Calculated properties

Within DFT (PBEsol), BaLa₂ZrO₆ (No. 14) is found to have a volume of the unit cell (20 atoms) of 335.6 Å³. NaLuHf₂O₄F₄ (No. 121) was studied in DFT (r2SCAN), where its volume of the unit cell (24 atoms) equals 281.0 Å³. Cs₂YInCl₆ (No. 225) was studied in r²SCAN+rVV10, where its volume of the unit cell equals 1402 Å³, its number of atoms in the cell equals 40 and its volume per atom equals 35.06 Å³. Within DFT (PBEsol), lutetium monosulfide (No. 194) is found to have a volume of the unit cell (Z = 2) of 76.43 Å³. CaAg₅ (No. 216) was studied in DFT (PBEsol), where its volume of the unit cell equals 461.5 Å³ and its number of atoms in the cell equals 24. Within DFT (PBE), Ba2RuNbO6 (P4/mmm) is found to have a volume of the unit cell (10 atoms) of 136.3 Å³. Within DFT (PBEsol), SnGe11 (P3m1) is found to have a volume of the unit cell (12 atoms) of 288.7 Å³. Within r²SCAN-L, Pb2IrO3 (Immm) is found to have a volume of the unit cell of 192.7 Å³ and a number of atoms in the cell of 12. MnFe2Al3 (P4/mmm) was studied in rev-vdW-DF2, where its volume of the unit cell (Z = 1) equals 72.15 Å³ and its volume per atom equals 12.02 Å³. Within PET-OMAD-S (machine-learned potential), Ca₄NiSe₆ (No. 167) is found to have a volume of the unit cell (hexagonal axes) of 1517 Å³, a number of atoms in the cell of 66 and a volume per atom of 22.99 Å³. Ba₄Cu₃WO₁₂ (No. 166) was studied in DFT (r2SCAN), where its volume of the unit cell (hexagonal axes, 60 atoms) equals 795.6 Å³. Within r²SCAN+rVV10, HfRuCoP2 (I-4m2) is found to have a volume of the unit cell (10 atoms) of 133.3 Å³. Within r²SCAN+U, Rb₂CoTe₃O₁₂ (No. 212) is found to have a volume of the unit cell (Z = 4) of 994.3 Å³. CuSc2O4 (P21/c) was studied in DFT (r2SCAN), where its volume of the unit cell (Z = 2) equals 155.5 Å³. Within DFT (PBEsol), PdB₂SiO₆ (No. 148) is found to have a volume of the unit cell (hexagonal axes, 30 atoms) of 261.6 Å³. SrCaMnS₃ (No. 63) was studied in DFT (r2SCAN), where its volume of the unit cell (24 atoms) equals 571.4 Å³ and its volume per atom equals 23.81 Å³. Within LAK, Ta₃CN₂ (No. 155) is found to have a volume of the unit cell (hexagonal axes, Z = 3) of 203.0 Å³. TiGeO4 (Cmmm) was studied in DFT (PBE), where its volume of the unit cell equals 123.0 Å³, its number of atoms in the cell equals 12 and its volume per atom equals 10.25 Å³. OsNbO4 (P21/c) was studied in DFT (r2SCAN), where its volume of the unit cell (24 atoms) equals 262.6 Å³. lead zinc tungstate (No. 225) was studied in PET-OMAD-S (machine-learned potential), where its volume of the unit cell equals 507.4 Å³ and its number of formula units Z equals 4. Within DFT (r2SCAN), LaAuO₃ (No. 57) is found to have a volume of the unit cell of 302.6 Å³ and a number of atoms in the cell of 20. Within DFT (r2SCAN), Pd2PtAg (R-3m) is found to have a volume of the unit cell (hexagonal axes, 12 atoms) of 185.9 Å³. SnSi4C (Imm2) was studied in DFT (PBEsol), where its volume of the unit cell (Z = 2) equals 219.5 Å³ and its volume per atom equals 18.29 Å³. Sc₂IrPdGa₄ (No. 38) was studied in DFT (r2SCAN), where its volume of the unit cell equals 267.5 Å³ and its number of formula units Z equals 2.